Calculated properties

| Compound | Functional | Interface energy [J/m²] |
|---|---|---|
| Rh2Si on Si(111) | DFT (r2SCAN) | 0.288 |
| Pd2Si on GaP(100) | DFT (r2SCAN) | 1.05 |